Simulation summary

Task: estimate the r²SCAN result for In2LiAsTe2 [I-4m2].
Answer: volume of the conventional unit cell (Z = 2) 377.6 Å³

Task: estimate the MACE-MPA-0 (machine-learned potential) result for osmium diselenide [P4_2/mnm].
Answer: volume of the conventional unit cell (Z = 2) 123.8 Å³ and volume per atom 20.64 Å³

Q: What does r2SCAN+rVV10 give for NiZr2As2 [P6_3/mmc]?
A: The volume of the conventional unit cell (Z = 2) is 173.6 Å³.

Q: What does rev-vdW-DF2 give for W3TaS7Te [P3m1]?
A: The volume of the conventional unit cell is 229.5 Å³ and the number of atoms in the cell is 12.

Task: estimate the r2SCAN+rVV10 result for KICl4 [I4/mcm].
Answer: volume of the conventional unit cell (Z = 4) 736.3 Å³

Q: What does GGA-PBEsol give for L12 PdNi3?
A: The volume of the conventional unit cell is 46.11 Å³ and the number of atoms in the cell is 4.

Q: What does HSE give for SbSiTe3 [P-31m]?
A: The volume of the conventional unit cell is 347.4 Å³ and the number of atoms in the cell is 10.

Task: estimate the r²SCAN result for Fe2YGeSi [I4mm].
Answer: volume of the conventional unit cell 161.4 Å³ and number of atoms in the cell 10

Q: What does r²SCAN give for CuPN2 [I-42d]?
A: The volume of the conventional unit cell is 152.6 Å³, the number of formula units Z is 4 and the volume per atom is 9.540 Å³.

Task: estimate the PET-OMat-S (machine-learned potential) result for orthorhombic tridymite (silica) [C222_1].
Answer: volume of the conventional unit cell (24 atoms) 374.9 Å³ and volume per atom 15.62 Å³

Task: estimate the GGA-PBEsol result for CuHgBeS3 [Imm2].
Answer: volume of the conventional unit cell (Z = 2) 219.0 Å³

Q: What does vdW-DF2 give for Zn3Cd3Te5Se [Cm]?
A: The volume of the conventional unit cell is 832.1 Å³, the number of atoms in the cell is 24 and the volume per atom is 34.67 Å³.

Q: What does GGA-PBEsol give for AgNb2O6 [P-1]?
A: The volume of the conventional unit cell (Z = 1) is 117.8 Å³.

Q: What does HSE give for TiTaC [P31m]?
A: The volume of the conventional unit cell is 119.3 Å³ and the number of atoms in the cell is 9.

Q: What does r2SCAN+D4 give for CdBiO2Br [I4mm]?
A: The volume of the conventional unit cell is 188.9 Å³ and the number of formula units Z is 2.

Q: What does GGA-PBE give for SrSnSe2 [Imma]?
A: The volume of the conventional unit cell (32 atoms) is 955.4 Å³.

Q: What does GGA-PBEsol give for Ba2MgGe2O7 [P-421m]?
A: The volume of the conventional unit cell is 386.3 Å³ and the number of formula units Z is 2.

Task: estimate the B3PW91 result for RaLi2GeSe4 [I-42m].
Answer: volume of the conventional unit cell 433.5 Å³ and number of atoms in the cell 16

Q: What does GGA-PBEsol give for InCuBa [C2/m]?
A: The volume of the conventional unit cell (12 atoms) is 320.5 Å³ and the volume per atom is 26.70 Å³.

Task: estimate the r²SCAN result for FeCuCl3Br [P1].
Answer: volume of the conventional unit cell 158.1 Å³ and number of formula units Z 1

Task: estimate the r²SCAN result for BiCa2I [Fd-3m].
Answer: volume of the conventional unit cell 2302 Å³ and number of atoms in the cell 64

Task: estimate the r²SCAN result for lanthanum chloride [Fm-3m].
Answer: volume of the conventional unit cell (Z = 4) 359.0 Å³

Task: estimate the GGA-PBEsol result for ordered In0.25Al0.75As0.25P0.75 [Cm].
Answer: volume of the conventional unit cell (16 atoms) 354.0 Å³

Task: estimate the GFN1-xTB (tight binding) result for AgCu7 [P-6m2].
Answer: volume of the conventional unit cell 116.8 Å³, number of formula units Z 1 and volume per atom 14.60 Å³